- Hg2SeS [Cm]: Stillinger-Weber (force field) volume of the conventional unit cell 425.2 Å³, number of formula units Z 4
- Sc5Mg4Ni [P4/mmm]: r2SCAN conventional cell volume (10 atoms) 218.2 Å³
- ZrS2 [Pca21]: GFN1-xTB (tight binding) cell volume (Z = 4) 244.5 Å³
- ordered Ba0.5Ca0.5O2 [Cmmm]: WC cell volume V (12 atoms) 171.5 Å³
- CuSn2Bi3 [Imm2]: r2SCAN+rVV10 volume of the unit cell 410.9 Å³, number of atoms in the cell 12
- Lu2TeS [R3m]: r2SCAN volume of the conventional unit cell (hexagonal axes) 276.0 Å³, number of formula units Z 3, volume per atom 23.00 Å³
- Sr2Ni3AgSb4 [P-4m2]: r2SCAN unit-cell volume (10 atoms) 218.2 Å³, volume per atom 21.82 Å³
- alpha-Bi2O3 [P21/c]: HSE06+D3 unit cell volume (20 atoms) 318.2 Å³
- Zn7S2Te5 [R3m]: r2SCAN+rVV10 unit cell volume (hexagonal axes) 1072 Å³, number of formula units Z 3
- Th2C2As [C2/m]: r2SCAN unit cell volume (Z = 2) 201.6 Å³
- HfZrRuN3 [P3m1]: mBEEF volume of the unit cell 65.24 Å³, number of atoms in the cell 6, volume per atom 10.87 Å³
- Ti2Ta [P-3m1]: PBE unit cell volume (Z = 1) 52.56 Å³, volume per atom 17.52 Å³